DFT results

tetragonal CaZn2Ga4 in I4/mmm by BEEF-vdW -> volume of the unit cell 276.9 Å³, number of atoms in the cell 14
monoclinic ZnCd3O2S2 in C2 by r2SCAN -> volume of the unit cell 301.2 Å³, number of formula units Z 2
HfZrTi2Fe2Ru2 in P-4m2 by SevenNet-l3i5 (machine-learned potential) -> volume of the unit cell (8 atoms) 123.2 Å³
monoclinic CaGeTe2 in Pm by MACE-MPA-0 (machine-learned potential) -> volume of the unit cell 125.9 Å³, number of formula units Z 1, volume per atom 31.47 Å³